DFT results

compound, symmetry, theory, result
Cs4HF2Br, "Pmmm, orthorhombic", GGA-PBEsol, unit-cell volume (Z = 1) 264.6 Å³; volume per atom 33.07 Å³
La2CP3, Imm2, MS0, unit-cell volume (Z = 2) 250.2 Å³; volume per atom 20.85 Å³
AlAu2Mg, "P63/mmc, hexagonal", MACE-MPA-0 (machine-learned potential), unit-cell volume 145.9 Å³; number of atoms in the cell 8
Hf8Ti3Ta5Al12, P6mm, r²SCAN, unit-cell volume 493.9 Å³; number of atoms in the cell 28; volume per atom 17.64 Å³